When AuPtRhLu [Pmmm] is calculated with HSE06, the cell volume (4 atoms) is 67.67 Å³ and the volume per atom is 16.92 Å³. When RuIr8 [I4/mmm] is calculated with GFN1-xTB (tight binding), the conventional cell volume is 271.7 Å³ and the number of atoms in the cell is 18. We ran r2SCAN+rVV10 on GaCaGeH [P3m1] and found that its volume of the unit cell is 68.88 Å³, its number of formula units Z is 1 and its volume per atom is 17.22 Å³. When strontium digallide [P6/mmm] is calculated with PBEsol, the cell volume (3 atoms) is 74.98 Å³. We ran HSE06+D3 on Bi4As2Te3 [P-3m1] and found that its unit-cell volume (Z = 1) is 275.8 Å³. We ran HSE06 on MgAg2SiTe4 [I-4] and found that its cell volume V (16 atoms) is 501.5 Å³. When TaCo3Al2 [P4/mmm] is calculated with PBEsol, the unit cell volume is 72.29 Å³ and the number of formula units Z is 1. We ran HSE12s on Ga2NbV2 [P4/mbm] and found that its unit-cell volume is 147.5 Å³ and its number of formula units Z is 2. When CuCs2F6 [Fm-3m] is calculated with PW91, the volume of the conventional unit cell (Z = 4) is 724.8 Å³. We ran PBEsol on ordered Hf0.25Zr0.25Ti0.5O2 [I-4] and found that its unit cell volume is 252.7 Å³ and its number of atoms in the cell is 24. When ZnMgSe2 [R-3m] is calculated with SevenNet-l3i5 (machine-learned potential), the unit cell volume (hexagonal axes) is 242.5 Å³, the number of formula units Z is 3 and the volume per atom is 20.21 Å³. When NbGeO4 [I-4m2] is calculated with LDA, the unit cell volume (12 atoms) is 145.5 Å³. When YLa2O3 [P-3m1] is calculated with r²SCAN, the volume of the conventional unit cell is 95.82 Å³ and the number of formula units Z is 1. We ran MACE-MPA-0 (machine-learned potential) on CoTl2 [Fddd] and found that its cell volume is 991.4 Å³, its number of atoms in the cell is 48 and its volume per atom is 20.65 Å³. We ran HSE06 on Sn4TiHf [I422] and found that its cell volume is 289.9 Å³ and its number of formula units Z is 2. When Ni7Fe2Ce3 [R-3m] is calculated with r²SCAN, the unit cell volume (hexagonal axes, Z = 3) is 528.8 Å³ and the volume per atom is 14.69 Å³.